Computed values

compound & theory & band gap by HSE06 [eV] & measured \\
\hline
infinite-layer CuCaO2 & HSE06 hybrid DFT & 2.38 & band gap 1.5 eV \\